Computed values

CaSe2 (I4/mcm) by r²SCAN shifted to the HSE06 gap -> calculated onset above band gap 1.32 eV, onset of direct absorption at 10 per μm 2.88 eV, direct absorption at 589 nm 0.00 per μm, efficiency of an ideal solar cell 0.5 μm thick by direct absorption 4.5 %